- La2FeGaO6 (space group P2_1/c): r2SCAN+U average on-site IFC (La) 180 N/m, average on-site IFC (Fe) 252 N/m, average on-site IFC (Ga) 265 N/m, average on-site IFC (O) 163 N/m
- Sm3MnGaS7 (space group P6_3): r²SCAN average on-site IFC (Sm) 117 N/m, average on-site IFC (Mn) 79 N/m, average on-site IFC (Ga) 194 N/m, average on-site IFC (S) 118 N/m
- In2SnTe (space group I-42d): r2SCAN+rVV10 average on-site IFC (In) 97 N/m, average on-site IFC (Sn) 134 N/m, average on-site IFC (Te) 84 N/m
- tetragonal LiYF4: r²SCAN average on-site IFC (Li) 71 N/m, average on-site IFC (Y) 277 N/m, average on-site IFC (F) 106 N/m
- C2H5Li2NO6S (space group Pna2_1): r2SCAN+rVV10 average on-site IFC (Li) 83 N/m, average on-site IFC (C) 867 N/m, average on-site IFC (O) 385 N/m, average on-site IFC (N) 999 N/m, average on-site IFC (H) 250 N/m, average on-site IFC (S) 1254 N/m
- LiAgMnI4 (space group I-4): r2SCAN+U+rVV10 average on-site IFC (Li) 34 N/m, average on-site IFC (Ag) 41 N/m, average on-site IFC (Mn) 89 N/m, average on-site IFC (I) 58 N/m
- Ba4O3 (space group P-43m): r2SCAN+rVV10 average on-site IFC (Ba) 88 N/m, average on-site IFC (O) 68 N/m
- Ga2SeS2 (space group Imm2): r²SCAN average on-site IFC (Ga) 171 N/m, average on-site IFC (Se) 139 N/m, average on-site IFC (S) 147 N/m